We ran r2SCAN meta-GGA on the Sr-Au-Ga-Al compound Sr2Au4GaAl3 (P-4m2, tetragonal) and found that its unit cell volume is 212.5 Å³ and its number of formula units Z is 1.
We ran DFT (PBEsol) on SnCd3Se3Te (Amm2, orthorhombic) and found that its unit cell volume (Z = 2) is 390.6 Å³.
We ran HSE06 hybrid DFT on Cr2Rh (Fd-3m) and found that its unit cell volume is 286.1 Å³, its number of formula units Z is 8 and its volume per atom is 11.92 Å³.
When NaTiO(PO4) (Pnma) is calculated with r2SCAN meta-GGA, the volume of the conventional unit cell is 370.6 Å³ and the number of formula units Z is 4.
We ran r2SCAN+rVV10 on BiTa2S7 (P-1) and found that its unit cell volume is 1562 Å³, its number of formula units Z is 8 and its volume per atom is 19.53 Å³.
We ran MACE-MPA-0+D3(BJ) (machine-learned potential) on the indium tin oxide In2SnO5 (Cmcm, orthorhombic) and found that its unit-cell volume (Z = 4) is 461.3 Å³.
When WC-type molybdenum monocarbide is calculated with DFT (PBE), the unit cell volume (2 atoms) is 20.78 Å³.
We ran DFT (PBEsol) on NbWTiO9 (P3m1) (remark: doubtful: the cell isn't fully relaxed) and found that its unit-cell volume (12 atoms) is 172.0 Å³.